Simulation summary

[DFT (r2SCAN)] V2O5 [P-4m2]: unit cell volume = 175.8 Å³, number of formula units Z = 2
[PET-MAD-S 1.6 (machine-learned potential)] ferroelectric LiTaO3 [R3c]: unit cell volume (hexagonal axes, 30 atoms) = 314.1 Å³, volume per atom = 10.47 Å³
[DFT (PBEsol)] YSc2AlN4 [Pm]: unit cell volume (8 atoms) = 107.0 Å³
[rMS-RPBEl] CoAgSn4 [P4/mmm]: unit cell volume (Z = 1) = 134.1 Å³, volume per atom = 22.34 Å³
[DFT (r2SCAN)] PdTi₂N [R3m]: volume of the unit cell (hexagonal axes, Z = 3) = 152.0 Å³, volume per atom = 12.66 Å³
[hybrid DFT (HSE06)] Tc₃Sn₃Sr₂Ba₄O₁₈ [P4/mbm]: unit cell volume = 793.8 Å³, number of formula units Z = 2
[PBE+U] Cr₃CoLi₂O₈ [P1̄]: volume of the conventional unit cell = 141.0 Å³, number of formula units Z = 1, volume per atom = 10.07 Å³
[OFR2] hexagonal WC [P-6m2]: cell volume V (2 atoms) = 20.86 Å³
[PET-OMat-S (machine-learned potential)] IrCoLaGe₂ [I4̄m2]: volume of the conventional unit cell = 182.5 Å³, number of atoms in the cell = 10, volume per atom = 18.25 Å³
[rev-vdW-DF2] Nb₃Ta₂ [Fmmm]: unit cell volume (20 atoms) = 360.1 Å³
[DFT (PBEsol)] NaC₂O₂ [C2/m]: conventional cell volume = 257.3 Å³, number of formula units Z = 4
[MACE-MPA-0 (machine-learned potential)] BaS3 [P-421m]: conventional cell volume = 211.9 Å³, number of formula units Z = 2
[DFT (PBEsol)] MgScGe [P6₃/mmc]: cell volume = 111.5 Å³, number of formula units Z = 2
[hybrid DFT (HSE06)] CdO [Fm3̄m]: cell volume V (8 atoms) = 104.2 Å³
[HSE06+D3(BJ)] TaHf₃S₂Te₅Se [Pm]: volume of the unit cell (12 atoms) = 299.9 Å³
[DFT (PBE)] AlFeLa₂O₆ [P4/mmm]: unit cell volume (Z = 1) = 112.7 Å³, volume per atom = 11.27 Å³
[DFT-LDA] 1T-TiSe2 [P-3m1]: unit cell volume (Z = 1) = 59.24 Å³, volume per atom = 19.75 Å³
[r²SCAN+U] CrCuCs₂Cl₆ [Fm3̄m]: conventional cell volume (Z = 4) = 991.2 Å³
[DFT (r2SCAN)] W₂TiHfAs₄ [Cm]: volume of the unit cell = 556.4 Å³, number of formula units Z = 4
[SevenNet-l3i5 (machine-learned potential)] Sn₂Hf₃ [P4/mbm]: unit cell volume (Z = 2) = 221.8 Å³
[DFT (r2SCAN)] InTa₂Se₂S₂ [Cm]: unit cell volume = 655.9 Å³, number of formula units Z = 4
[DFT (r2SCAN)] In2Si2O5 [Ibam]: volume of the conventional unit cell (Z = 8) = 1226 Å³
[DFT (PBEsol)] PbCd₂S₃ [P3̄m1]: volume of the conventional unit cell = 128.5 Å³, number of formula units Z = 1
[DFT (PBEsol)] inverse spinel SnCd₂O₄ [Imma]: unit cell volume = 390.5 Å³, number of atoms in the cell = 28, volume per atom = 13.95 Å³